trigonal SrPbZn2O2S2 (space group P3m1) was studied in r2SCAN+rVV10, where its unit cell volume equals 152.7 Å³ and its number of atoms in the cell equals 8.
Within BEEF-vdW, NiIr2Se4 (space group C2/m) is found to have a unit cell volume of 265.6 Å³, a number of formula units Z of 2 and a volume per atom of 18.97 Å³.
Within r2SCAN+U, orthorhombic LiCoBr2F (space group Ibam) is found to have a unit cell volume of 2724 Å³ and a number of atoms in the cell of 120.
Within vdW-DF3-opt2, orthorhombic InOI (space group Pca21) is found to have a unit cell volume (Z = 4) of 332.8 Å³.
Within DFT-r2SCAN, rhombohedral MoF3 (space group R-3c) is found to have a unit cell volume (hexagonal axes, 24 atoms) of 340.6 Å³ and a volume per atom of 14.19 Å³.
Within DFT-r2SCAN, tetragonal NbTi3N4 (space group P4/mmm) is found to have a unit cell volume (8 atoms) of 78.65 Å³.
trigonal Sr3Ag2Zn2Sb4 (space group P-3m1) was studied in PET-OMAD-S (machine-learned potential), where its unit cell volume (Z = 1) equals 298.1 Å³ and its volume per atom equals 27.10 Å³.
PuRh3 (space group Pm-3m) was studied in DFT (LDA), where its unit cell volume equals 59.64 Å³ and its number of atoms in the cell equals 4.
Na (space group Im-3m) was studied in r2SCAN+D4, where its unit cell volume (2 atoms) equals 76.94 Å³ and its volume per atom equals 38.47 Å³.
cubic ZrAgAl (space group F-43m) was studied in DFT-r2SCAN, where its unit cell volume (Z = 4) equals 249.8 Å³ and its volume per atom equals 20.82 Å³.
Within MACE-MPA-0 (machine-learned potential), tetragonal MgTiO3 (space group P4mm) is found to have a unit cell volume of 65.61 Å³ and a number of formula units Z of 1.
Within DFT-PBEsol, fluorite-type SrCl2 is found to have a unit cell volume (12 atoms) of 328.8 Å³ and a volume per atom of 27.40 Å³.
Within CHGNet 0.3.0 (machine-learned potential), InGaO3 II is found to have a unit cell volume of 120.3 Å³, a number of atoms in the cell of 10 and a volume per atom of 12.03 Å³.
Within PET-OMat-S (machine-learned potential), filled skutterudite LaOs4As12 is found to have a unit cell volume of 645.3 Å³ and a number of formula units Z of 2.
Within DFT-r2SCAN, orthorhombic Rb2KAu7 (space group Cmmm) is found to have a unit cell volume (20 atoms) of 543.8 Å³.
Within DFT (LDA), LiTaRuGe (space group F-43m) is found to have a unit cell volume of 216.7 Å³ and a number of atoms in the cell of 16.
monoclinic GaAlB2P4 (space group Cm) was studied in PET-OMat-S (machine-learned potential), where its unit cell volume (16 atoms) equals 253.9 Å³ and its volume per atom equals 15.87 Å³.
Within DFT-r2SCAN, orthorhombic ThFeNi2Pt2 (space group Amm2) is found to have a unit cell volume of 191.4 Å³, a number of formula units Z of 2 and a volume per atom of 15.95 Å³.
monoclinic Na2Ga2OSe3 (space group C2) was studied in DFT-HSE06, where its unit cell volume equals 361.2 Å³ and its number of atoms in the cell equals 16.
Within DFT-r2SCAN, orthorhombic MoMn4SiC (space group Cmc21) is found to have a unit cell volume of 650.2 Å³ and a number of formula units Z of 8.
Ge5Sn3 (space group R3m) was studied in DFT-HSE06, where its unit cell volume (hexagonal axes) equals 657.1 Å³ and its number of formula units Z equals 3.
Within DFT-PBEsol, cubic Cr11Si5 (space group Pm-3m) (remark: doubtful) is found to have a unit cell volume of 181.8 Å³, a number of atoms in the cell of 16 and a volume per atom of 11.36 Å³.
Within DFT-r2SCAN, monoclinic Ca3Zn2As4 (space group C2/m) is found to have a unit cell volume (Z = 2) of 399.6 Å³.
Within DFT-r2SCAN, Cs2SeO4 (space group Pnma) is found to have a unit cell volume (Z = 4) of 611.8 Å³ and a volume per atom of 21.85 Å³.
hexagonal Pd3Ni3GeSi2 (space group P-6) was studied in DFT-PBEsol, where its unit cell volume equals 113.4 Å³, its number of formula units Z equals 1 and its volume per atom equals 12.60 Å³.
Within RPBE, Cu2SnBi (space group P-6m2) is found to have a unit cell volume of 85.88 Å³, a number of atoms in the cell of 4 and a volume per atom of 21.47 Å³.
Si6C5Ge (space group P3m1) was studied in rev-vdW-DF2, where its unit cell volume (12 atoms) equals 146.9 Å³.
Within DFT-r2SCAN, Cu2ZrSn (space group P63/mmc) is found to have a unit cell volume of 134.6 Å³, a number of atoms in the cell of 8 and a volume per atom of 16.83 Å³.
rhombohedral Y2Mg3Cu (space group R-3m) was studied in DFT-r2SCAN, where its unit cell volume (hexagonal axes, 18 atoms) equals 418.7 Å³.
NaSrSb (space group F-43m) was studied in DFT-r2SCAN, where its unit cell volume (12 atoms) equals 444.6 Å³ and its volume per atom equals 37.05 Å³.
Within WC, tetragonal InAlPSb (space group P-4m2) is found to have a unit cell volume (8 atoms) of 215.2 Å³ and a volume per atom of 26.90 Å³.
Within DFT-PBEsol, triclinic Co2PdPt (space group P-1) is found to have a unit cell volume (Z = 2) of 102.5 Å³.